First-principles data

With DFT-r2SCAN, we obtain for Sc₂PdIn₈ (space group #123) a volume of the conventional unit cell (Z = 1) of 246.2 Å³ and a volume per atom of 22.38 Å³.
Calculations on TaMo₈ (space group #139) with DFT-PBEsol yield a cell volume V of 280.0 Å³, a number of atoms in the cell of 18 and a volume per atom of 15.56 Å³.